First-principles data

Formula	Space group	Case	Functional	S (AMSET, p = 10¹⁹ cm⁻³, T = 600 K) [uV/K]	p-type PF_max (AMSET, 600 K) [μW/(cm K²)]	p-type PF_max (AMSET, best axis, 600 K) [μW/(cm K²)]	AMSET p-type PF_best/PF_worst at 600 K and the optimal doping for the best axis	ZT_max (p-type, T = 600 K, κ$_{ph}$ assumed)
Ba$_{3}$CaCe$_{3}$ThAs$_{8}$	R$\bar{3}$m	temperature: 600, bands: hse06, carriers: holes, doping: 19	AMSET without the carriers' screening of phonons (r2SCAN's bands fitted to HSE06's, with spin-orbit coupling)	501	22.3	23.2	1.1	0.76